Calculated properties

formula; symmetry; case; theory; calculated band gap [eV]; experiment
SrLa2HfO6; R3; -; r2SCAN; 4.72; -
rhombohedral Sc2AsTe; R-3m, #166; +2% strain applied along the [11-20] axis; HSE06; 0.00; -
monoclinic cesium sodium thallium iodide (CsNa3Tl2I6); C2/m, #12; -; r2SCAN+rVV10; 3.33; -
tolbachite (CuCl2); C2/m; -; BEEF-vdW; 0.62; -
orthorhombic barium strontium tin chloride (BaSr2SnCl8); Pmmm, #47; -; HSE06; 4.65; -
LiCa2HgF8; P-1; -; HSE06; 1.83; -
LaGa2Br5; C2/c; -; HSE06; 3.15; -
orthorhombic Ba3Ag3In2 intermetallic; Cmcm, #63; -; r2SCAN; 0.00; -
tetragonal Mn6RhPt intermetallic; P4/mmm, #123; -; r2SCAN; 0.00; -
C40 CrSi2; P6222; -1.5% biaxial strain in the (0001) plane, other dimensions held; WC; 0.38; unstrained CrSi2 (P6222): band gap 0.3 eV (approximate)
cubic PdAl2 intermetallic; Fm-3m, #225; (001) in-plane biaxial strain of +1.2%; optB88-vdW; 0.00; -
cubic HfTiRhIr intermetallic; F-43m, #216; -; r2SCAN; 0.00; -
tetragonal francium mercury chloride (Fr2HgCl4); I4/mmm, #139; -; HSE06; 2.57; -
ZnCdN12; P1; -; HSE06; 4.64; -
monoclinic AlBN2; Pc, #7; +1.5% uniaxial deformation along [001], cell otherwise fixed; evGW@r2SCAN; 4.48; -
tetragonal Sc2SeI4; I4/mmm, #139; at the lattice parameters of Tl2SeI4; LDA; 0.00; -
tetragonal Sr2AlO3Cl; P4/nmm, #129; -; HSE06; 5.40; -
tetragonal ScPtZn intermetallic; I4mm, #107; -; HISS; 0.00; -
infinite-layer CaFeO2; P4/mmm, #123; at the lattice parameters of CaCuO2; r2SCAN; 0.00; -
monoclinic La4SiAs2S; P2/m, #10; -; HSE06; 0.00; -
monoclinic barium lanthanum gallium oxide (BaLaGaO4); P21/m, #11; -; r2SCAN; 4.24; -
monoclinic potassium tin sulfide (K2Sn2S5); C2/c, #15; at the r2SCAN+rVV10 geometry; DD-RSH-CAM with spin-orbit coupling; 3.03; band gap 2.36 eV (monoclinic)
tetragonal cesium rhodium phosphide (CsRh2P2); I4/mmm, #139; -; r2SCAN; 0.00; -
trigonal calcium zinc phosphide (CaZn2P2); P-3m1, #164; +4.5% uniaxial deformation along [11-20], cell otherwise fixed; PBEsol; 0.36; -